Computed values

Q: What does r2SCAN+rVV10 give for P₄N₄Cl₈ in P4₂/n?
A: The electrons per atom (filled shells, P 3p) is 1.5, the band centre from the valence band top (filled shells, P 3p) is -5.95 eV, the electrons per atom (filled shells, N 2p) is 4.4, the band centre from the valence band top (filled shells, N 2p) is -2.97 eV, the electrons per atom (filled shells, Cl 3p) is 5.2 and the band centre from the valence band top (filled shells, Cl 3p) is -2.68 eV.

Task: estimate the r2SCAN+rVV10 result for MgIn₂Se₄ (magnesium indium selenide) in I4̄2m.
Answer: hole mass (in the ab plane) 0.70 m_e and hole mass (along c) 1.0 m_e

Q: What does r2SCAN give for Rb3PbZn2F9 in P-3m1?
A: The hole mass (in the ab plane) is 1.2 m_e and the hole mass (along c) is 1.2 m_e.

Task: estimate the r2SCAN result for CuGaGeS₄ in I4̄.
Answer: elastic constant (C16) 0.9 GPa

Q: What does HSE06 give for the (100) surface plane of Hf₂Nb₃TiC₆ in C2/m (4.8 Å thick film)?
A: The density of states within about 0.2 eV of the Fermi level is 0.269 states/eV per atom.

Task: estimate the rVV10 result for Si2HCl5 in P21/c (at 1 GPa).
Answer: calculated band gap 4.56 eV

Task: estimate the HSE06 with spin–orbit coupling result for electron carriers in rhombohedral indium(III) oxide.
Answer: highest power factor over relaxation time (300 K) 1.9 ×10¹⁰ W/(m K² s), highest power factor over relaxation time (600 K) 5.2 ×10¹⁰ W/(m K² s) and highest power factor over relaxation time (900 K) 9.4 ×10¹⁰ W/(m K² s)

Task: estimate the r2SCAN result for La2InAl2 in P4/mbm.
Answer: quadrupole coupling size (In) 64.5 MHz, highest NQR line (In) 10.8 MHz, field gradient Vzz (Al) -2.51 ×10²¹ V/m², field gradient's asymmetry (Al) 0.97, quadrupole coupling size (Al) 8.90 MHz and highest NQR line (Al) 2.37 MHz

Task: estimate the r2SCAN result for BaIn2O4 in Fd-3m.
Answer: elastic constant (C11) 135 GPa, elastic constant (C12) 115 GPa and elastic constant (C44) 43.9 GPa

Q: What does r2SCAN give for YIn₄ in Imma?
A: The absorption of a small sphere in water (400 to 700 nm) is 9.6 μm²/μm³ and the absorption of a small sphere in water (700 to 1350 nm) is 2.6 μm²/μm³.

Q: What does r2SCAN give for K₂ZnCl₂F₂ in I4/mmm?
A: The energy above hull is 16 meV/atom, the cohesive energy is 3.48 eV/atom and the density is 3.06 g/cm³.

Task: estimate the r2SCAN result for Ba₄InGe₃ in Pmm2.
Answer: mean Bader basin volume (Ba) 32.3 Å³, mean Bader basin volume (In) 40.3 Å³ and mean Bader basin volume (Ge) 37.6 Å³

Q: What does r2SCAN+rVV10 give for Sb₃As in Pmm2?
A: The states at the Fermi level is 0.086 per eV per atom.

Q: What does HSE06 give for the (102) surface plane of C₁₆H₁₂NiO₁₂ in P1̄ (outermost layer H, subsurface a half layer of H, O, O and CO₂, from the bulk band edges)?
A: The surface ionization energy is 6.54 eV.

Experiment gives B2O3 (P3121) a band gap of 9.0 eV (α, hexagonal).
Task: estimate the HSE06 result for α-boron trioxide in P3₁21.
Answer: calculated band gap 8.46 eV

Task: estimate the evGW@r2SCAN result for C₆F₄S₄ in P2₁/c.
Answer: calculated smallest direct gap 3.560 eV